orthorhombic Nb₂H [C222] by PET-OMAD-S (machine-learned potential) -> cell volume V (Z = 2) 76.40 Å³
cubic Pt (platinum) [Fm3̄m] by GFN1-xTB (tight binding) -> cell volume V 69.13 Å³, number of atoms in the cell 4
orthorhombic Ta₂CSi [Pmm2] by PET-MAD-S 1.6 (machine-learned potential) -> cell volume V 56.99 Å³, number of formula units Z 1, volume per atom 14.25 Å³
Ti3MoSi2 [P-3m1] by r2SCAN -> cell volume V 88.59 Å³, number of formula units Z 1
hexagonal cadmium sulfide by PBE+D3(BJ) -> cell volume V 101.3 Å³, number of formula units Z 2
cubic Ni₄HfMg [F4̄3m] by r2SCAN -> cell volume V (Z = 4) 311.2 Å³
CaLaGeSn [Amm2] by HSE06 -> cell volume V 228.7 Å³, number of formula units Z 2
CsScMnCl6 [P312] by HSE06 -> cell volume V (9 atoms) 295.9 Å³
orthorhombic FeB₄ (iron tetraboride) [Pnnm] by PET-OMat-S (machine-learned potential) -> cell volume V (Z = 2) 71.60 Å³
hexagonal ZnAu₂Hf [P6₃/mmc] by r2SCAN -> cell volume V 144.3 Å³, number of atoms in the cell 8
cubic NiHfGe [F4̄3m] by r2SCAN -> cell volume V (Z = 4) 197.0 Å³
wurtzite gallium nitride by CHGNet 0.3.0+D3(BJ) (machine-learned potential) -> cell volume V 45.90 Å³, number of formula units Z 2, volume per atom 11.47 Å³
tetragonal K₂SbO₃F [I4mm] by AM05 -> cell volume V (Z = 2) 214.5 Å³
tetragonal In₃KP₂Te₂ [P4̄m2] by PBEsol -> cell volume V 262.4 Å³, number of formula units Z 1
rhombohedral perovskite potassium niobate by vdW-DF -> cell volume V (hexagonal axes) 208.3 Å³, number of formula units Z 3
Cu2AlBSe4 [I-4] by vdW-DF3-opt1 -> cell volume V (Z = 2) 304.6 Å³
tetragonal RhV [I4₁/amd] by r2SCAN -> cell volume V 108.4 Å³, number of atoms in the cell 8
ZrGe2SiO8 [Amm2] by SevenNet-l3i5 (machine-learned potential) -> cell volume V 496.2 Å³, number of atoms in the cell 48, volume per atom 10.34 Å³
Au [Fm-3m] by optB88-vdW -> cell volume V (4 atoms) 71.81 Å³
MgH2SO4F2 [P21/m] by HSE06+D3 -> cell volume V (20 atoms) 234.0 Å³
rhombohedral Cd₄Mg₃S₅Se₂ [R3m] by PET-OMAD-S (machine-learned potential) -> cell volume V (hexagonal axes) 1041 Å³, number of formula units Z 3, volume per atom 24.79 Å³
orthorhombic PtSr₂P [Amm2] by PET-OMat-S (machine-learned potential) -> cell volume V (Z = 2) 214.3 Å³
tetragonal ordered Mg₀.₂Cd₀.₈Te [I4̄m2] by PET-OMat-S (machine-learned potential) -> cell volume V 719.7 Å³, number of atoms in the cell 20
orthorhombic InZnAgSe₃ [C222₁] by HSE06 -> cell volume V (Z = 4) 634.1 Å³
RbPbTlBr6 [P312] by PBEsol -> cell volume V (Z = 1) 355.3 Å³
monoclinic Cu₂ThSr₂S₅ [C2/m] by MACE-MPA-0 (machine-learned potential) -> cell volume V 456.8 Å³, number of formula units Z 2, volume per atom 22.84 Å³
monoclinic SnAlTi₄ [C2/m] by rev-vdW-DF2 -> cell volume V 207.9 Å³, number of atoms in the cell 12, volume per atom 17.33 Å³
monoclinic ordered Rb₀.₅K₀.₅TlBrCl [P2/m] by PBEsol -> cell volume V (8 atoms) 277.0 Å³, volume per atom 34.63 Å³
hexagonal Zn₆La₂Ge₃ [P6̄2m] by r2SCAN -> cell volume V (Z = 1) 211.0 Å³, volume per atom 19.18 Å³
tetragonal Bi₂InY [P4/mmm] by r2SCAN -> cell volume V 117.4 Å³, number of atoms in the cell 4
Cu [Fm-3m] by LDA -> cell volume V (4 atoms) 44.47 Å³
tetragonal ZnCa₄Sr₃ [P4/mmm] by r2SCAN -> cell volume V 340.5 Å³, number of formula units Z 1